| Crystal | Space group | Theory | Remark | Result |
|---|---|---|---|---|
| potassium promethium silver sulfide (KPm2AgS4) | No. 63 | r2SCAN+rVV10 | - | unit cell volume (32 atoms) 798.1 Å³ |
| IrCo2Al3 | P4/mmm | PBEsol | - | volume of the conventional unit cell 72.04 Å³; number of atoms in the cell 6 |
| Mg3ZnGe4Te12 | No. 6 | PBEsol | - | unit cell volume 576.9 Å³; number of atoms in the cell 20 |
| Ag3TeS3F | No. 160 | PBEsol | - | conventional cell volume (hexagonal axes, 24 atoms) 547.5 Å³ |
| Sr23Sn4VO32 | Cmmm | r2SCANh | - | cell volume V 2036 Å³; number of atoms in the cell 120; volume per atom 16.97 Å³ |
| GeSi3C6 | Cm | CHGNet 0.3.0 (machine-learned potential) | doubtful: it relaxed to a cell whose proportions differ from the given one's by over 8% | volume of the unit cell 192.6 Å³; number of atoms in the cell 20; volume per atom 9.632 Å³ |
| cubic PbZrO3 | No. 221 | PBEsol | - | cell volume (5 atoms) 71.01 Å³; volume per atom 14.20 Å³ |
| indium gallium arsenide (InGa3As4) | No. 160 | CAM-B3LYP | - | unit cell volume (hexagonal axes) 579.8 Å³; number of formula units Z 3 |